Computed values

With r2SCAN, we obtain for Ca₃CuZn₃ in C2/m, No. 12 a nearest neighbours (Cu–Zn) of 2.50 Å, a nearest neighbours (Zn–Zn) of 2.55 Å and a nearest neighbours (Ca–Zn) of 3.04 Å.
Calculations on C₆H₁₀N₈O₁₂Sr in C2/c, No. 15 with r²SCAN+rVV10 yield a theoretical layer band gap of 2.75 eV and a theoretical layer least direct gap of 2.76 eV.
With r²SCAN with the coupling to phonons, we obtain for LiBe₃Al₄B₄ in P4̄3m, No. 215 (spin-orbit: if heavy) a Sommerfeld coefficient γ in r2SCAN, with any correction for spin-orbit coupling of 5.06 mJ/(mol K²).
Calculations on KCu2RuBr8 in P-1 with r²SCAN+rVV10 yield a hole mass (at 2° from c) of 1.2 m_e, a hole mass (at 8° from the normal to the bc plane) of 4.0 m_e and a hole mass (at 5° from the normal to the ac plane) of 19 m_e.
Calculations on schafarzikite (FeSb₂O₄) with HSE06 yield a sizes of the largest moments within atomic spheres (Fe) of 3.47 μB. As measured, it has an ordered moment of 3.8 μB (for Fe, 4.2 K).
Calculations on zirconium triselenide in P2₁/m, No. 11 (+0.8% uniaxial strain along [001]) with HSE06+D3 yield a theoretical band gap of 1.14 eV. Experiment gives unstrained ZrSe3 (ZrSe3 type, P21/m) an optical gap of 1.25 eV.
Calculations on Nb₂W in Fmmm, No. 69 with r2SCAN yield an interband ε2 (0.5 eV) of 59, an interband ε2 (0.75 eV) of 36, an interband ε2 (1 eV) of 26, an interband ε2 (1.25 eV) of 21, an interband ε2 (1.5 eV) of 20 and an interband ε2 (2 eV) of 23.
Calculations on Sn₃As₃P in I2₁3, No. 199 with HSE06 yield a volume of 27.1 Å³/atom.
Calculations on cristobalite-type boron arsenate in I4̄, No. 82 (at 600 K) with r2SCAN yield a lattice thermal conductivity within one 100 nm grain (a) of 12 W/(m K), a lattice thermal conductivity within one 100 nm grain (b) of 12 W/(m K) and a lattice thermal conductivity within one 100 nm grain (c) of 9.0 W/(m K).
With r²SCAN+rVV10 with HSE06 band edges, we obtain for In on Cd's site in HgCdTe2 in P3m1 (in the growth that favours it most) a formation energy with Fermi level at valence band top (charge +1) of -0.43 eV and a formation energy with Fermi level at valence band top (charge 0) of 0.18 eV.
With r2SCAN, we obtain for Rb2Al2O(PO4)2 in P-1 a quadrupole coupling size (Al) of 8.62 MHz, a highest NQR line (Al) of 2.58 MHz, a field gradient Vzz (P) of -4.46 ×10²¹ V/m² and a field gradient's asymmetry (P) of 0.16.
Calculations on CsYSeS in P63mc with HSE06 yield a theoretical least direct gap of 3.54 eV, a theoretical band gap with spin-orbit coupling of 2.69 eV and a theoretical least direct gap with spin-orbit coupling of 3.47 eV.
Calculations on a 2D form of CdPb₅O₆ (on the lattice of CdSn5O6) with r²SCAN+rVV10 (remark: doubtful) yield an ionization energy of 4.77 eV.
Calculations on RbMgVO₄ in F4̄3m, No. 216 with r2SCAN yield an electron density of states mass of 6.2 m_e, an effective density of conduction states at 300 K of 3.9e+20 per cm³, a distance to the next conduction band of 0.27 eV, a hole mass of 2.8 m_e, a hole density of states mass of 13 m_e and an effective density of valence states at 300 K of 1.2e+21 per cm³.
Calculations on dinickel orthosilicate in Fd3̄m, No. 227 (at 600 K) with r²SCAN+U yield a cubic forces at classical thermal displacements percent of harmonic of 20, a four phonon percent of heat carrying phonons scattering of 7 and a tunnelling percent of conductivity of 5.
Calculations on YCuBi2 in P4/nmm with r²SCAN+rVV10 yield an electrons per atom (filled shells, Bi 6p) of 3.6 and a band centre from the Fermi level (filled shells, Bi 6p) of -3.19 eV.